At the r2SCAN+U+rVV10 level, trigonal RbNiIrCl6 (P312) shows an energy separation between the spin-up and spin-down valence band maxima of 0.01 eV and an onset of opposite-spin states above the bottom of the conduction band of 0.24 eV.